First-principles data

| Crystal | Space group | Case | Method | Remark | Result |
|---|---|---|---|---|---|
| 3C-SiC | F-43m | Cu on C's site | r²SCAN with HSE06 band edges | further charges may be stable | zero-phonon line (ZPL) for electron capture at q = +3 1.20 eV; relaxation energy E_rel (electron capture, initial charge +3) 0.74 eV; mean phonon energy ħω for electron capture at q = +3 28 meV; classical electron capture barrier for charge state +3 0.07 eV |
| PbSb₂O₆(10-11) [P-31m] grown on CdS(10-10) [P6₃mc] | - | - | r²SCAN+rVV10 with HSE06 band edges | - | valence band step from CdS to PbSb₂O₆ -0.490 eV; conduction band step from CdS to PbSb₂O₆ 0.533 eV |
| BaPtZn | P-6m2 | - | DFT-r2SCAN | - | bulk modulus B_0 59 GPa |
| Br₆Ga₂Sr | R3 | - | r²SCAN+rVV10 | - | principal EFG component V_zz at the Sr site -3.95 ×10²¹ V/m²; asymmetry parameter of the electric field gradient at Sr 0.00; magnitude of C_Q(Sr) 29.1 MHz; highest Sr NQR frequency 4.85 MHz |